Calculated properties

BaAl₂TiSe₆ (P1); PBE; cell volume V: 282.3 Å³; number of atoms in the cell: 10
Mn₄FeS₅ (P4/nmm); r2SCAN; cell volume V: 347.6 Å³; number of atoms in the cell: 20
Sr₃TaO₅ (R3); r2SCAN; cell volume V (hexagonal axes, 81 atoms): 1327 Å³
Ca₂TiO₄ (Pmc2₁); r2SCAN; cell volume V: 348.3 Å³; number of formula units Z: 4